DFT results

| crystal | symmetry | case | theory | remark | result |
|---|---|---|---|---|---|
| YOF | R-3m | As migration by the interstitial mechanism, rhombohedral, charge -1 | r2SCAN meta-GGA | The lowest form's or the saddle's largest moves, in the smaller cell and then in HSE06, add up to over 0.8 Å, so HSE06's value is less sure | migration barrier in all three dimensions 1.00 eV |
| TiO2 | - | Mg migration by the interstitial mechanism, rutile, charge +2 | CCSD(T) embedded in RPA+ | this method missed its lab check | ΔE_m ([0 0 1] direction) 0.34 eV |
| gallium mononitride (GaN) | - | lanthanum interstitial migration, wurtzite, q = +3 | r2SCAN meta-GGA | In r2SCAN a form with the displaced host atom further from the guest, or the host further rearranged, lies up to 0.8 eV below the lowest compact form; this method missed its lab check | migration energy within the (0 0 1) plane 0.86 eV |
| carborundum (SiC) | - | diffusion of carbon-site nitrogen via carbon vacancies, 3C, q = +1 | HSE06 hybrid DFT | this method missed its lab check | migration energy for three-dimensional diffusion 4.04 eV |
| SiGe | - | palladium interstitial migration, ordered zinc-blende, q = 0 | HSE06 hybrid DFT | - | migration energy for three-dimensional diffusion 0.30 eV |
| magnesium monoxide (MgO) | #225 | beryllium interstitial migration, rock-salt, q = +2 | HSE06 hybrid DFT | - | migration barrier in all three dimensions 2.27 eV |
| germanium oxide (GeO2) | #152 | silver interstitial migration, α-quartz, q = +1 | r2SCAN meta-GGA | - | barrier to migration in the [0 0 1] direction 0.18 eV; activation barrier for 3D migration (upper bound) 1.11 eV |
| W | Im-3m | W migration by the vacancy mechanism, path: the easiest | r2SCAN on a learned potential's paths | - | migration barrier 1.93 eV |
| boron monoarsenide (BAs) | - | chromium interstitial migration, zinc-blende, q = 0 | CCSD(T) embedded in RPA+ | At the highest saddle the closed shell isn't the lowest electronic state; If the spin changes on the way, to 4 unpaired electrons, the barrier in r2SCAN could be as low as 1.86 eV; If the spin changes on the way, to 4 unpaired electrons, the barrier in HSE06 could be as low as 1.51 eV; If the spin changes on the way, to 2 unpaired electrons, the barrier in r2SCAN in the smaller cell could be as low as 2.58 eV; HSE06's own value at that k-point differs by 0.35 eV from that with the cell's usual sampling, so the defect's levels disperse or its state differs; The region's orbitals weren't clearly set apart from the rest in both structures, so the two regions may not be alike; The program warned of embedding_open_shell_cut; this method missed its lab check | migration energy for three-dimensional diffusion 3.44 eV |
| aluminium nitride (AlN) | - | germanium interstitial migration, wurtzite, q = +4 | HSE06 hybrid DFT | In r2SCAN a form with the displaced host atom further from the guest, or the host further rearranged, lies up to 0.5 eV below the lowest compact form; this method missed its lab check | migration energy within the (0 0 1) plane 2.50 eV |
| zirconium(IV) silicate (ZrSiO4) | #141 | helium interstitial migration, zircon-type, q = 0 | HSE06 hybrid DFT | - | barrier to migration in the [0 0 1] direction 0.05 eV |
| tin dibromide (SnBr2) | #62 | bromine vacancy (V_Br) diffusion, ion charge: -1, path: the easiest | r2SCAN+rVV10 on a learned potential's paths | - | migration barrier 0.32 eV |
| lanthanum aluminum oxide (LaAlO3) | #167 | diffusion of oxygen-site fluorine via oxygen vacancies, rhombohedral, q = +3 | r2SCAN meta-GGA | The guest and the vacancy have formal charges of one sign, so they may repel, and be kept together only by the definition | migration barrier in all three dimensions 0.69 eV; highest transition state energy for dopant hopping 0.64 eV |
| boron nitride (BN) | - | diffusion of nitrogen-site phosphorus via nitrogen vacancies, hexagonal, q = +1 | RPA+ on HSE06's orbitals | r2SCAN's value in the smaller cell, where this and the later corrections are taken, differs from the larger cell's by 0.21 eV; this method missed its lab check | migration energy within the (0 0 1) plane 5.29 eV |
| tin(IV) oxide (SnO2) | #136 | diffusion of tin-site scandium via tin vacancies, rutile, q = -5 | HSE06 hybrid DFT | r2SCAN's barrier changed by -0.33 eV from the smaller supercell to the larger, so it may not be converged in the cell's size; The guest and the vacancy have formal charges of one sign, so they may repel, and be kept together only by the definition | migration barrier in all three dimensions 2.51 eV; highest transition state energy for dopant hopping 2.51 eV |
| germanium (Ge) | #227 | manganese interstitial migration, diamond-cubic, q = +1, unpaired electrons: 4 | r2SCAN meta-GGA | At the lowest form or the saddle a carrier is only weakly bound, and spreads over much of the supercell | migration barrier in all three dimensions 0.23 eV |